Crystal, Space group, Theory, Result
cubic Mn2AgTe4, "Fd-3m, No. 227", r²SCAN+rVV10, cell volume V 1528 Å³; number of atoms in the cell 56
PdPb4, Ccce, PBEsol, volume of the conventional unit cell (Z = 4) 537.4 Å³